DFT results

According to r2SCAN, Fe6Ir2RhAu3 in C2/m has a mean distance from Rh to its 12 nearest neighbours of 2.733 Å and a mean distance from Ir to its 12 nearest neighbours of 2.710 Å.